Simulation summary

1. ordered MgTe0.2Se0.8 (#156): r2SCAN+rVV10 lattice vibrational entropy at 50 K 9.8 J/(mol K), lattice vibrational entropy at 100 K 24.8 J/(mol K), lattice vibrational entropy at 200 K 49.8 J/(mol K), lattice vibrational entropy at 298 K 67.4 J/(mol K), lattice vibrational entropy at 600 K 100.8 J/(mol K), lattice vibrational entropy at 1000 K 126.0 J/(mol K)
2. C16H20CaO12P2 (#2): r2SCAN+rVV10 Cv (T = 50 K) 97 J/(mol K), Cv (T = 100 K) 209 J/(mol K), Cv (T = 200 K) 372 J/(mol K), Cv (T = 298 K) 515 J/(mol K), Cv (T = 600 K) 821 J/(mol K), Cv (T = 1000 K) 1015 J/(mol K)
3. amorphous iron-niobium-tantalum (73 at.% Fe, 14 at.% Nb and 13 at.% Ta): r2SCAN meta-GGA (remark: a learned potential made the glass; some cells are partly ordered) vibrational contribution to the entropy at 300 K 3.82 k_B per atom, zero-point energy per atom 33.8 meV/atom
4. CoRh2 (#129): r2SCAN meta-GGA formation energy relative to the convex hull 43 meV/atom, atomisation energy per atom 5.18 eV per atom, electronic DOS g(E_F) 1.12 per eV per atom, band-structure Sommerfeld coefficient γ_band 7.89 mJ/(mol K²), density ρ 11.37 g cm⁻³
5. HfZrFeRu (F-43m): r2SCAN meta-GGA formation energy relative to the convex hull 93 meV/atom, atomisation energy per atom 6.17 eV per atom, electronic DOS g(E_F) 0.36 per eV per atom, band-structure Sommerfeld coefficient γ_band 3.40 mJ/(mol K²), density ρ 10.72 g cm⁻³, formation energy with SOC -0.420 eV per atom
6. vanadium ditelluride (VTe2) (#186), +0.75% (0001) biaxial strain: PBEsol+DMFT Sommerfeld coefficient 16.140 mJ/(mol K²)
7. AlCr2Se4 (#227): r2SCAN meta-GGA formation energy relative to the convex hull 32 meV/atom, atomisation energy per atom 3.81 eV per atom, electronic DOS g(E_F) 0.35 per eV per atom, band-structure Sommerfeld coefficient γ_band 5.74 mJ/(mol K²), density ρ 4.96 g cm⁻³
8. Fe2Co2Ni2GaAl (#115): r2SCAN meta-GGA formation energy relative to the convex hull 61 meV/atom, atomisation energy per atom 4.63 eV per atom, electronic DOS g(E_F) 0.46 per eV per atom, band-structure Sommerfeld coefficient γ_band 8.64 mJ/(mol K²), density ρ 7.85 g cm⁻³
9. ScWO4 (Cmmm): r2SCAN+U lattice vibrational entropy at 50 K 5.4 J/(mol K), lattice vibrational entropy at 100 K 23.4 J/(mol K), lattice vibrational entropy at 200 K 67.8 J/(mol K), lattice vibrational entropy at 298 K 107.4 J/(mol K), lattice vibrational entropy at 600 K 196.2 J/(mol K), lattice vibrational entropy at 1000 K 268.8 J/(mol K)
10. Zr3CoSi3 (#12): r2SCAN meta-GGA formation energy relative to the convex hull 0.0 meV/atom, atomisation energy per atom 6.04 eV per atom, electronic DOS g(E_F) 0.37 per eV per atom, band-structure Sommerfeld coefficient γ_band 6.02 mJ/(mol K²), density ρ 6.00 g cm⁻³
11. Ba3Fe2TcO9 (#164): r2SCAN+U formation energy relative to the convex hull 0.0 meV/atom, electronic DOS g(E_F) 0.29 per eV per atom, band-structure Sommerfeld coefficient γ_band 10.2 mJ/(mol K²), density ρ 6.48 g cm⁻³
12. ThTe2I2 (#12): r2SCAN+rVV10 Cv (T = 50 K) 75.0 J/(mol K), Cv (T = 100 K) 106.5 J/(mol K), Cv (T = 200 K) 119.5 J/(mol K), Cv (T = 298 K) 122.5 J/(mol K), Cv (T = 600 K) 124.0 J/(mol K), Cv (T = 1000 K) 124.5 J/(mol K)
13. MgIn5Se8 (#216): r2SCAN+rVV10 formation energy relative to the convex hull 32 meV/atom, atomisation energy per atom 3.38 eV per atom, electronic DOS g(E_F) 0.20 per eV per atom, band-structure Sommerfeld coefficient γ_band 6.6 mJ/(mol K²), density ρ 5.53 g cm⁻³
14. YSc2HfN4 (#10): r2SCAN meta-GGA formation energy relative to the convex hull 50 meV/atom, atomisation energy per atom 6.78 eV per atom, electronic DOS g(E_F) 0.15 per eV per atom, band-structure Sommerfeld coefficient γ_band 2.72 mJ/(mol K²), density ρ 7.05 g cm⁻³, formation energy with SOC -2.065 eV per atom
15. V2O(PO4) (I41/amd): r2SCAN meta-GGA formation energy relative to the convex hull 0.0 meV/atom, atomisation energy per atom 5.91 eV per atom, electronic DOS g(E_F) 0.13 per eV per atom, band-structure Sommerfeld coefficient γ_band 2.48 mJ/(mol K²), density ρ 3.94 g cm⁻³
16. Th2BeSiC (#11): r2SCAN meta-GGA formation energy relative to the convex hull 0.0 meV/atom, atomisation energy per atom 6.19 eV per atom, electronic DOS g(E_F) 0.33 per eV per atom, band-structure Sommerfeld coefficient γ_band 3.85 mJ/(mol K²), density ρ 8.65 g cm⁻³, formation energy with SOC -0.603 eV per atom